Computed values

- rhombohedral CeGa3B4O12 (#155): r2SCAN+U site moments (Ce) 0.95 μB
- TlCeMo2O8 (P-3m1): r2SCAN+U site moments (Ce) 0.95 μB
- cubic Cr4MgSe8 (#216): r²SCAN site moments (Cr) 2.82 μB
- orthorhombic Pd5CeGe3 (#62): r²SCAN site moments (Ce) 0.97 μB
- C8H16Cl2O4Pu (P-1): r2SCAN+rVV10 site moments (Pu) 1.62 μB
- Y3Fe2 (P4/mbm): r²SCAN site moments (Fe) 2.64 μB
- cubic BiPd6Sr12 (#204): r²SCAN site moments (Pd) 0.04 μB
- MnAl(HPO4)2(OH)·6H2O (P-1): r2SCAN+U+rVV10 site moments (Mn) 4.25 μB